Calculated properties

Ag2HgSnS2Se2 [Cm] by HSE06 (remark: doubtful) → extinction coefficient at 589 nm 0.533
Ag2Bi2ZrO4Se2 [I4/mmm, tetragonal], -0.75% isotropic strain within the (001) plane by r²SCAN (remark: doubtful) → extinction coefficient at 589 nm 0.887